TiAu2 (space group I4/mmm), (001) surface, 16.9 Å film by LDA (remark: doubtful) → work function Φ 5.48 eV
Heusler ScPd<sub>2</sub>Pb, (111) slab by r²SCAN+rVV10 → work function Φ 4.55 eV
Nb3SnSe2S6, sheet by WC → work function Φ 5.40 eV
LiMgPd (space group P4/nmm), (001) slab by r²SCAN → work function Φ 2.85 eV
Ge<sub>4</sub>SiC<sub>3</sub> (space group P3m1), (11-20) slab, t<sub>film</sub> = 5.0 Å by GGA-PBE → work function Φ 4.50 eV
orthorhombic NiGe (space group Pnma), (100) surface, 5.3 Å film by GGA-PBEsol → work function Φ 4.53 eV
NbSSe, 2D slab by GGA-PBEsol (remark: doubtful) → work function Φ 5.88 eV
LaTaN2 (space group P4/nmm), (001) surface by GGA-PBE → work function Φ 3.25 eV